Computed values

* CuC₂N₃ (copper(I) dicyanamide) (space group No. 63): r²SCAN+rVV10 vibrational free energy (50 K) 113 meV/atom, vibrational free energy (100 K) 110 meV/atom, vibrational free energy (200 K) 98 meV/atom, vibrational free energy (298 K) 79 meV/atom, vibrational free energy (600 K) -10 meV/atom, vibrational free energy (1000 K) -176 meV/atom
* InCu₂Yb₂ (space group No. 127): r2SCAN elastic constant (C11) 83.5 GPa, elastic constant (C12) 51.6 GPa, elastic constant (C13) 52.7 GPa, elastic constant (C33) 70.0 GPa, elastic constant (C44) 42.0 GPa, elastic constant (C66) 36.6 GPa
* AgGeTaO5 (space group C2/c): r2SCAN energy above hull 9 meV/atom, cohesive energy 5.68 eV/atom, density 6.97 g/cm³, formation energy with spin-orbit coupling -2.066 eV/atom
* Sr2NiAuN (space group P4/mmm): r2SCAN permittivity at 633 nm (ε1) 0.03, permittivity at 633 nm (ε2) 8.9
* Al₃Co (space group No. 194), ε_[0001] = +0.75%, uniaxial: HSE12s computed band gap 0.00 eV
* Ag on ZnSe(110): r²SCAN with HSE06 band edges (remark: this method failed a lab check: a barrier's change between two contacts on one III–V crystal; this method failed a lab check: a barrier's change between two nitrides or other such compounds on Si or Ge) electron barrier 1.09 eV, hole barrier 1.20 eV [observed: Ag on ZnSe: Schottky barrier for electrons = 1.21 eV (300 K, n-type; average where reported values spread)]
* Ho2Be2SiO7 (space group P-421m): r2SCAN rms displacement along one axis at 298 K (Ho) 0.061 Å, rms displacement along one axis at 298 K (Be) 0.069 Å, rms displacement along one axis at 298 K (Si) 0.055 Å, rms displacement along one axis at 298 K (O) 0.071 Å
* BaGe5 (space group Imma): G0W0@r²SCAN lifetime of electrons at 2 eV by G0W0 14.2 fs, inelastic mean free path of electrons at 2 eV by G0W0 7.2 nm, inelastic mean free path of electrons at 5 eV by G0W0 1.3 nm, lifetime of holes at 2 eV by G0W0 9.5 fs, inelastic mean free path of holes at 2 eV by G0W0 4.0 nm
* RbLiTeCl6 (space group P312), neutral Li interstitial, 27-atom cell, from the pure elements: r²SCAN+D4 formation energy -1.39 eV
* FeTaY (space group No. 129): r2SCAN net magnetic moment 0.00 μB per atom
* CrOCl (chromium(III) oxychloride), two-dimensional crystal, uniaxially strained in-plane by +1%, normal to a shortest lattice vector: r2SCAN net magnetic moment 1.00 μB per atom
* RbSeS (space group No. 2): r²SCAN+rVV10 density 3.43 g/cm³, energy above competing phases 47 meV/atom, cohesive energy 2.99 eV/atom
* Mg₃P₂ (magnesium phosphide) (space group No. 164), germanium substituting for phosphorus: r²SCAN+rVV10, against HSE06's band edges defect's deepest level, from the nearer band edge 0.52 eV, Ge's donor level below the conduction-band bottom 1.72 eV, height of Ge's acceptor level above the valence-band top 0.52 eV
* ordered La₃SbTe₁.₅S₀.₅ (space group No. 12): r²SCAN+rVV10 elastic constant (C46) -11.5 GPa
* LuMnO₃ (lutetium manganite) (space group No. 185): r²SCAN0 spin moment of Mn 3.28 μB [observed: ordered moment = 3.7 μB (hexagonal YMnO3 type, for Mn, neutron diffraction)]
* Fe₅Ti (space group No. 65): PET-OMat-S (machine-learned potential) volume 12.0 Å³ per atom
* I4/mmm WSi2(001) on R3m NiS(10-11), fit 3: r²SCAN+rVV10 shortest distance across 2.10 Å
* Co₂Sc₆Si (space group No. 71): r2SCAN interband ε2 (0.5 eV) 51, interband ε2 (0.75 eV) 49, interband ε2 (1 eV) 37, interband ε2 (1.25 eV) 30, interband ε2 (1.5 eV) 27, interband ε2 (2 eV) 22
* SrLaAg2Ge2 (space group P-3m1): r2SCAN quadrupole coupling size (La) 9.94 MHz, highest NQR line (La) 2.13 MHz, field gradient Vzz (Ag) 14.6 ×10²¹ V/m², field gradient's asymmetry (Ag) 0.00, field gradient Vzz (Ge) -4.45 ×10²¹ V/m², field gradient's asymmetry (Ge) 0.00
* PbLu2F8 (space group C2/m): r²SCAN shifted to the HSE06 gap refractive index at 589 nm (at 25° from c) 1.68, refractive index at 589 nm (at 14° from a) 1.69, refractive index at 589 nm (along b) 1.70
* trigonal GeO₂(01-11)/Ho₂O₃(100), fit 2: r²SCAN+rVV10 shortest distance across 1.68 Å
* In2MoO4(TeO3)2 (space group P21/c), O vacancy, site 4e at 0.39 0.58 1.0: HSE06 (remark: further charges may be stable) transition level above valence band (+2/+1) 2.08 eV, transition level below conduction band (+2/+1) 1.84 eV
* ordered Ba₀.₅Sr₀.₅O (space group No. 166), lanthanum substituting for barium: DD-RSH-CAM transition level above valence band (+1/0) 5.38 eV, transition level below conduction band (+1/0) 0.00 eV
* CuPtPdNi (space group No. 119): r2SCAN site moments (Ni) 1.07 μB, site moments (Pd) 0.24 μB, site moments (Pt) 0.30 μB, site moments (Cu) 0.04 μB